Computed values

r²SCAN, for the best-conducting or the mean polarisation run on hexagonal Ru1 Te2 Zr6 (P-62m) finished: energy of the first plasmon for the polarisation of highest conductivity or averaged over polarisations = 17.97 eV
DFT-PBEsol run on cubic Li8 O1 Se3 (Pm-3m) finished: Hill-averaged shear modulus G_H = 8.30 GPa, Young's modulus (Voigt–Reuss–Hill average) = 23.33 GPa, highest phonon frequency at q = 0 for the cell used in the calculation = 540.1 cm-1